compound, symmetry, theory, unit-cell volume (Z = 4) [Å³]
Au₃Ta, Fm3̄m, DFT (PBEsol), 271.0